First-principles data

| compound | space group | method | lowest Γ-point phonon frequency excluding acoustic modes (imaginary reported as negative) [cm-1] |
|---|---|---|---|
| Mg2Cd2Zn2Te5S | C2 | PBEsol | 35.51 |